Calculated properties

diamond cubic silicon, Al-Ge pair (Al_{Si}–Ge_{Si}) | r²SCAN | relative energy of the most stable configuration found at 3.85 Å separation (q = -1, closest pair set to zero): 0.08 eV | relative energy of the most stable configuration found at 4.52 Å separation (q = -1, closest pair set to zero): 0.06 eV | relative energy of the most stable configuration found at 5.45 Å separation (q = -1, closest pair set to zero): 0.06 eV
bixbyite indium sesquioxide (Ia-3, #206), Sn-vacancy pair (Sn_{In}–V_{O}) | r²SCAN | relative energy of the most stable configuration found at 4.78 Å separation (q = +3, closest pair set to zero): -0.27 eV | relative energy of the most stable configuration found at 4.98 Å separation (q = +3, closest pair set to zero): -0.25 eV
2H-MoS2 (P63/mmc), O on S's site next to a vacancy of Mo | r²SCAN | relative energy of the most stable configuration found at 3.98 Å separation (q = 0, closest pair set to zero): 0.33 eV | relative energy of the most stable configuration found at 4.61 Å separation (q = 0, closest pair set to zero): 0.29 eV | relative energy of the most stable configuration found at 5.08 Å separation (q = 0, closest pair set to zero): 0.09 eV